Computed values

r²SCAN + SOC gives Co2Pd3 (space group R-3m) a local orbital moment on Co for spin quantisation along the c axis of 0.087 μB and a cobalt orbital moment m_orb for S ∥ a of 0.080 μB.